Calculated properties

PBE gives ZrTaTi₂Si₄ (space group Cmmm, orthorhombic) (remark: doubtful: it includes the strain energy of another functional's geometry) an E − E(Pmmm ordering) of -5.879 meV atom⁻¹.